r²SCAN+U predicts that PuBaF5 (No. 123) has a minimum Pu–F interatomic distance of 2.39 Å, a minimum Ba–F interatomic distance of 2.83 Å and a nearest-neighbour spacing d(F–F) of 2.83 Å.
r²SCAN with HSE06 band edges predicts that a substitutional silicon impurity at the aluminum site in ordered In0.25Al0.75As (No. 215) (in the growth environment that most promotes this defect) (remark: further charges may be stable) has an E_form (E_F at midgap) of 0.52 eV.
r²SCAN+U+rVV10 gives Cr3LiCl8 (No. 166) an E_exfol of 13.1 meV/Å^2, an E_exf of 48 meV atom⁻¹, a monolayer DOS at E_F of 0.77 per eV per atom and a single-layer work function Φ of 5.58 eV.
DFT-r2SCAN predicts that TeO3 (P6322) (at 300 K) has a median MFP of heat-carrying phonons of 120 nm, a median velocity of the phonons responsible for heat conduction of 3.8 km s⁻¹ and a median τ of heat-carrying phonons of 26 ps.
DFT-r2SCAN gives the B(1s) photoemission peak of Cr5B3 (No. 140) (reference: ZrB2, in space group 191) a binding energy with respect to E_F of 187.37 eV, a core-level shift (CLS) of -0.53 eV, an initial-state BE shift of -0.30 eV and a final-state contribution to the core-level shift of -0.23 eV.
DFT-PBEsol gives CdSiN2 (No. 122) (-2.4% equibiaxial strain in (001)) a wavenumber of the lowest-lying optical phonon at the Brillouin zone centre (negative if imaginary) of 125.8 cm-1, an ε_∞ (isotropic average) of 5.733, a directionally averaged long-wavelength refractive index of 2.394 and a double refraction (n_e − n_o) of -0.067.
DFT-HSE06 gives a (100) slab of In2STe2 (No. 44) (4.4 Å thick film) an E_surf of 0.24 J m-2.
DFT (LDA) predicts that In3AuAl3Ge2 (P-62m) (+1.2% biaxial strain in the (10-10) plane) has a calculated band gap E_g of 0.00 eV.
r²SCAN+rVV10 gives C8H10MnN4O6 (No. 14) a mean Bader effective charge Q_B of Mn of 1.57 e, a mean Bader effective charge Q_B of C of 0.66 e, a mean Bader effective charge Q_B of O of -1.29 e, a mean Bader effective charge Q_B of N of -0.81 e and a mean Bader effective charge Q_B of H of 0.42 e.
DFT-r2SCAN predicts that GaNbO3 (P-1) has a crystal density of 5.12 g/cc, an energy above the convex hull of competing phases of 128 meV atom⁻¹ and a cohesive energy of 5.81 eV/atom.
In experiments on CoO (Fm-3m), the static permittivity is 12.9 (298 K, at 100 Hz to 10 GHz). r²SCAN+U and HSE06 predicts that wurtzite cobaltous oxide (No. 186) has a static relative permittivity of 8.1.
DFT-r2SCAN gives CrScBa2N4 (No. 12) a ΔE_f of -1.17 eV/atom.
DFT-r2SCAN gives hole self-trapping in HgCu2O4 (No. 88) (remark: no self-trapped carrier was found) a trapping energy of 0.00 eV.
r²SCAN with HSE06 band edges gives O vacancy in Sr6Pd5O15 (C2) (site 4c at 0.14 0.85 0.85, in equilibrium with the phases into which the crystal would decompose) a formation energy at the VBM for charge state 0 of 0.54 eV and a formation energy at the VBM for charge state -1 of 2.26 eV.
r²SCAN+rVV10 gives γ′-Cu3Al(021) with a hexagonal NbB2(11-20) overlayer a work of separation W_sep of 2.99 J m-2, a closest atomic contact across the interface of 2.00 Å and a contact potential difference of -0.0302 eV.
DFT-PBEsol gives BeFe3Si2 (No. 164) a ΔE_f of -0.54 eV/atom.
DFT-r2SCAN gives NbIrCo (P63/mmc) (at 12 GPa) a wavenumber of the lowest-lying optical phonon at the Brillouin zone centre (negative if imaginary) of 122.1 cm-1.
r²SCAN+rVV10 predicts that vanadium(IV) telluride (VTe2) (No. 12) has a second-order elastic constant C44 of 17.5 GPa, a second-order elastic constant C55 of 18.9 GPa, a second-order elastic constant C66 of 23.6 GPa, a second-order elastic constant C15 of -8.5 GPa, a second-order elastic constant C25 of 8.1 GPa and a second-order elastic constant C35 of -0.9 GPa.
r²SCAN+rVV10 shifted to the HSE06 gap predicts that NbNaKBr6 (No. 163) has an index of refraction at 589 nm for light polarized perpendicular to the c-axis of 1.87 and a real part of the refractive index for E ∥ c at 589 nm of 1.90.
DFT-r2SCAN predicts that MoTa2N (No. 51) has a magnetic moment per atom of 0.00 Bohr magnetons per atom.
HSE12s+SOC predicts that Bi3O (No. 193) has a V/N of 24.1 Å³ per atom.
DFT-r2SCAN gives AlF3 (Pm-3m) (remark: without LO-TO splitting) an ω_max(Γ) of 666 cm-1.
DFT-r2SCAN gives ordered Sr0.5Ca2.5Mg2 (No. 123) a V/N of 34.9 Å³ per atom.
DFT-r2SCAN gives HfCe2Ca3N6 (No. 12) an electric field gradient (EFG) V_zz at cerium nuclei of 16.3 ×10²¹ V/m², an asymmetry parameter of the electric field gradient at Ce of 0.05, an electric field gradient (EFG) V_zz at hafnium nuclei of 5.33 ×10²¹ V/m², an asymmetry parameter of the electric field gradient at Hf of 0.19, an abs(C_Q) for Hf of 434 MHz and a highest pure quadrupole resonance frequency of hafnium of 92.7 MHz.
DFT-r2SCAN gives Ga3Rh4La2 (No. 64) a L* (CIELAB colour) of 78, an a* value of 0.00, a CIELAB b* of 1 and a metric chroma C*_ab of 1.
DFT-r2SCAN predicts that Mg3Ca4H14 (No. 189) has a B/G of 1.43, a longitudinal sound velocity of 7.34 km s⁻¹, a transverse sound velocity of 4.42 km s⁻¹, an average sound velocity of 4.88 km s⁻¹, a characteristic Debye temperature Θ of 656 K and a minimum lattice thermal conductivity of 1.8 W/m-K.
DFT-r2SCAN gives Bi2GaSc6 (No. 189) an electron occupation of the 3d subshell per scandium atom of 1.9, an occupied Sc 3d band centre relative to E_F of -1.59 eV, an electron occupation of the 4s subshell per gallium atom of 1.2, an occupied Ga 4s band centre relative to E_F of -6.73 eV, an electron occupation of the 4p subshell per gallium atom of 3.0 and an occupied Ga 4p band centre relative to E_F of -1.98 eV.
r²SCAN+U shifted to the HSE06 gap predicts that K2NiF4 (I4/mmm) has a direct-transition absorption onset at α = 1 × 10⁴ cm⁻¹ of 6.48 eV, a calculated absorption onset relative to the band gap of 0.14 eV, a direct-transition absorption onset at α = 10 × 10⁴ cm⁻¹ of 6.56 eV, a direct optical absorption coefficient α at λ = 589 nm of 0.00 per μm and an ideal solar conversion efficiency of a 0.5 micron thick PV cell without phonon-assisted absorption of 0.0 %.
r²SCAN+rVV10 predicts that NpNa2GeTe4 (No. 10) has an effective mass of electrons of 8.60 m_e.
DFT-r2SCAN predicts that DyPd2Si (Pnma) has an electric field gradient (EFG) V_zz at palladium nuclei of -6.46 ×10²¹ V/m², an asymmetry parameter of the electric field gradient at Pd of 0.65, an abs(C_Q) for Pd of 103 MHz, a highest pure quadrupole resonance frequency of palladium of 28.9 MHz, an electric field gradient (EFG) V_zz at silicon nuclei of 1.90 ×10²¹ V/m² and an asymmetry parameter of the electric field gradient at Si of 0.75.
DFT-r2SCAN gives SnFe5 (No. 164) a saturation magnetization of 1.93 T and a spin polarization ratio at the Fermi level of -36 %.
DFT-PBEsol gives Ga4CO4 (No. 82) an effective mass of electrons of 0.24 m_e.